DFT results

According to DFT (r2SCAN), Sc2Ti8As11 (No. 187) has a volume of the unit cell (Z = 1) of 385.1 Å³ and a volume per atom of 18.34 Å³.

At the SevenNet-0+D3(BJ) (machine-learned potential) level, Sr2Ca2SbBiO (No. 107) shows a volume of the unit cell of 385.0 Å³ and a number of atoms in the cell of 14.

According to DFT-PBE, Sr2SnTiO6 (P4/mmm) has a volume of the unit cell of 132.4 Å³ and a number of atoms in the cell of 10.

At the DFT (r2SCAN) level, BaAgCuSiSe4 (No. 9) shows a volume of the unit cell (32 atoms) of 828.5 Å³.

At the rev-vdW-DF2 level, VMo2S4Te2 (No. 156) shows a volume of the unit cell (Z = 1) of 183.3 Å³ and a volume per atom of 20.37 Å³.

According to DFT-PBE, Pd2Ge (No. 194) has a volume of the unit cell (6 atoms) of 91.94 Å³ and a volume per atom of 15.32 Å³.

At the DFT (r2SCAN) level, Ta5Ge3C (No. 193) shows a volume of the unit cell of 271.8 Å³, a number of formula units Z of 2 and a volume per atom of 15.10 Å³.

According to DFT (r2SCAN), Na3Mn2SbO6 (C2/m) has a volume of the unit cell (Z = 2) of 278.6 Å³ and a volume per atom of 11.61 Å³.

At the DFT (r2SCAN) level, AgCuGa2Te3S (No. 8) shows a volume of the unit cell (16 atoms) of 423.1 Å³.

According to DFT (r2SCAN), Pt2HfAl (No. 194) has a volume of the unit cell of 134.9 Å³ and a number of atoms in the cell of 8.

At the DFT (r2SCAN) level, Er6Ni2Ga (No. 71) shows a volume of the unit cell (36 atoms) of 841.0 Å³.

At the DFT (LDA) level, SrSn2TeS2 (No. 5) shows a volume of the unit cell of 325.6 Å³, a number of atoms in the cell of 12 and a volume per atom of 27.14 Å³.

According to DFT-PBEsol, TaRh2Ga (No. 123) has a volume of the unit cell of 57.42 Å³, a number of formula units Z of 1 and a volume per atom of 14.35 Å³.

According to SCAN+rVV10, PbSTe (No. 186) has a volume of the unit cell of 161.5 Å³ and a number of atoms in the cell of 6.

At the PBEsol+D3(BJ)-ATM level, Heusler HfPd2Sn shows a volume of the unit cell of 270.2 Å³ and a number of formula units Z of 4.

At the SevenNet-l3i5 (machine-learned potential) level, Mg2AgGaSe3S (No. 8) shows a volume of the unit cell of 406.6 Å³, a number of atoms in the cell of 16 and a volume per atom of 25.41 Å³.

At the r2SCAN+D3(BJ)-ATM level, InAl2BSb4 (R3m) shows a volume of the unit cell (hexagonal axes, Z = 3) of 665.4 Å³.

According to DFT-PBEsol, Sn2Ge7Si3 (No. 156) has a volume of the unit cell of 286.6 Å³ and a number of formula units Z of 1.

At the DFT (r2SCAN) level, LiAg2Sb (Fm-3m) shows a volume of the unit cell (16 atoms) of 304.3 Å³.

According to DFT (r2SCAN), TaO(PO4) (tantalum oxyphosphate) (No. 85) has a volume of the unit cell of 165.9 Å³ and a number of formula units Z of 2.

According to DFT-PBEsol, Mg4RuCu3 (No. 123) has a volume of the unit cell (8 atoms) of 120.3 Å³.

At the DFT (r2SCAN) level, Co2NiPt3 (No. 65) shows a volume of the unit cell (Z = 4) of 318.7 Å³.

According to hybrid DFT (HSE06), NaAgCuAuS2 (No. 13) has a volume of the unit cell of 487.2 Å³ and a number of atoms in the cell of 24.

According to DFT (r2SCAN), YNi2Si2 (P4/nmm) has a volume of the unit cell of 146.5 Å³ and a number of formula units Z of 2.

At the DFT (r2SCAN) level, RhIrSi2 (No. 11) shows a volume of the unit cell of 111.0 Å³, a number of atoms in the cell of 8 and a volume per atom of 13.87 Å³.

According to DFT-PBE, SrIn2SbP (No. 186) has a volume of the unit cell of 310.1 Å³ and a number of atoms in the cell of 10.

According to revPBE, Fe4NiPd3B8 (Cm) has a volume of the unit cell (Z = 2) of 286.4 Å³.

At the r2SCAN+D4 level, Cu2BrCl (No. 115) shows a volume of the unit cell of 82.20 Å³ and a number of atoms in the cell of 4.

At the r2SCAN+rVV10 level, SrPdTl2 (No. 63) shows a volume of the unit cell of 403.4 Å³, a number of atoms in the cell of 16 and a volume per atom of 25.21 Å³.

At the r2SCAN+rVV10 level, C19H16N4O (No. 9) shows a volume of the unit cell of 1562 Å³ and a number of atoms in the cell of 160.

According to DFT-PBEsol, Cr7Sn (No. 139) (remark: doubtful) has a volume of the unit cell (Z = 2) of 199.1 Å³ and a volume per atom of 12.44 Å³.

At the DFT (r2SCAN) level, Ag2Zn7Ga2 (No. 12) shows a volume of the unit cell (22 atoms) of 350.5 Å³ and a volume per atom of 15.93 Å³.